Ga₂InP₂Sb (Cm, #8) was studied in HSE06 hybrid DFT, where its volume of the unit cell equals 296.3 Å³ and its number of atoms in the cell equals 12.
RhIrScSi₂ (I4̄m2, #119) was studied in SevenNet-l3i5 (machine-learned potential), where its volume of the unit cell equals 157.8 Å³, its number of formula units Z equals 2 and its volume per atom equals 15.78 Å³.
Ga₃InSbAs₃ (Pm, #6) was studied in GFN1-xTB (tight binding), where its cell volume V equals 203.2 Å³ and its number of atoms in the cell equals 8.
MnZnTe2 (P-4m2) was studied in MACE-MPA-0 (machine-learned potential), where its cell volume (4 atoms) equals 125.0 Å³ and its volume per atom equals 31.25 Å³.
Within rVV10, Ge₂Ga₂Te₅ (P3̄m1, #164) is found to have a conventional cell volume (9 atoms) of 256.9 Å³.
Zn₄Pd₃Ir (P4/mmm, #123) was studied in r2SCAN meta-GGA, where its unit-cell volume equals 110.4 Å³ and its number of formula units Z equals 1.
Within r2SCAN+rVV10, PdAg₂Cl₆ (Fm3̄m, #225) is found to have a cell volume V of 792.0 Å³ and a number of formula units Z of 4.
Within r2SCAN meta-GGA, Pb₂V₃Ti₃O (P1, #1) is found to have a unit cell volume (9 atoms) of 139.7 Å³.
ZrCaO₂I₂ (P4mm, #99) was studied in SevenNet-0+D3(BJ) (machine-learned potential), where its volume of the unit cell (Z = 1) equals 130.0 Å³ and its volume per atom equals 21.66 Å³.
Pd2TeI2 (I41/amd) was studied in r2SCAN+rVV10, where its volume of the conventional unit cell equals 818.6 Å³, its number of atoms in the cell equals 20 and its volume per atom equals 40.93 Å³.
V₂TiTa₃N₆ (P6̄, #174) was studied in HSE06 hybrid DFT, where its volume of the conventional unit cell (Z = 1) equals 123.3 Å³.
Within rVV10, δ-Y₂S₃ (P2₁/m, #11) is found to have a unit cell volume of 726.3 Å³ and a number of formula units Z of 6.
Within PET-MAD-S 1.6 (machine-learned potential), Na₄SSe (P4/mmm, #123) is found to have a unit cell volume of 146.4 Å³ and a number of atoms in the cell of 6.
Within LAK, Sn₂RbCsBr₆ (P4/mmm, #123) is found to have a unit cell volume of 816.2 Å³ and a number of formula units Z of 2.
Within WC, CaBa₃F₄Cl₄ (I4mm, #107) is found to have a cell volume V (24 atoms) of 517.5 Å³.
Co₁₀TiNb (R3̄, #148) was studied in SevenNet-l3i5 (machine-learned potential), where its unit cell volume (hexagonal axes) equals 425.0 Å³, its number of atoms in the cell equals 36 and its volume per atom equals 11.81 Å³.
Sr2AuBi (Fm-3m) was studied in r2SCAN meta-GGA, where its cell volume V equals 506.3 Å³, its number of formula units Z equals 4 and its volume per atom equals 31.64 Å³.
ScAuO₂ (R3̄m, #166) was studied in r2SCAN+rVV10, where its cell volume V (hexagonal axes, 12 atoms) equals 163.7 Å³.
Within PET-OMAD-S (machine-learned potential), ZrAg₂Rb₂Se₄ (C222, #21) is found to have a volume of the conventional unit cell of 520.7 Å³, a number of atoms in the cell of 18 and a volume per atom of 28.93 Å³.
PuBi (Fm-3m) was studied in MS1, where its cell volume V equals 252.3 Å³, its number of atoms in the cell equals 8 and its volume per atom equals 31.54 Å³.
Within GGA-PBEsol, URh2Si2 (Fmmm) is found to have a conventional cell volume of 314.5 Å³ and a number of atoms in the cell of 20.
Within r2SCAN+rVV10, Ni₄RbO₈ (P2₁/m, #11) is found to have a cell volume of 296.7 Å³, a number of atoms in the cell of 26 and a volume per atom of 11.41 Å³.
Within r2SCAN+rVV10, Zr₅Rb₄O₁₂ (R3̄, #148) is found to have a conventional cell volume (hexagonal axes, Z = 3) of 1026 Å³.
Within r2SCAN meta-GGA, EuTaN2 (Fd-3m) is found to have a cell volume V (Z = 16) of 814.7 Å³.